| Crystal | Space group | Case | Theory | Seebeck coefficient (1e+18 cm⁻³ doping, 900 K) [μV K⁻¹] | Seebeck coefficient (1e+19 cm⁻³ doping, 900 K) [μV K⁻¹] | Seebeck coefficient (1e+20 cm⁻³ doping, 900 K) [μV K⁻¹] | Seebeck coefficient (1e+21 cm⁻³ doping, 900 K) [μV K⁻¹] |
|---|---|---|---|---|---|---|---|
| In4IrSr | Pmma, #51 | negative charge carriers (e⁻) | HSE06 + SOC | 6 | 6 | 6 | 7 |
| La4Ti3O12 | R-3 | holes | r2SCAN + SOC | 828 | 630 | 431 | 235 |
| molybdenite (MoS2) | P6_3/mmc, #194 | hole transport | HSE06 + SOC | 591 | 395 | 206 | 78 |
| delafossite LuAgO2 | R-3m | holes | r2SCAN + SOC | 816 | 618 | 420 | 227 |